Task: estimate the r2SCAN+rVV10 result for a RuAl(110)/Y₂O₃(110) (bixbyite structure) stack.
Answer: spacing 2.14 Å

Task: estimate the r2SCAN+rVV10 result for an Ag(001)/LaAlO₃(101̄0) (rhombohedral perovskite structure) stack.
Answer: spacing 1.88 Å

Q: What does r2SCAN+rVV10 give for an Au(001)/TiO₂(110) (rutile structure) stack?
A: The spacing is 1.93 Å.